- Be2Cd3SeTe4 (I-4m2, no. 119): DFT (PBEsol) volume of the conventional unit cell (20 atoms) 553.9 Å³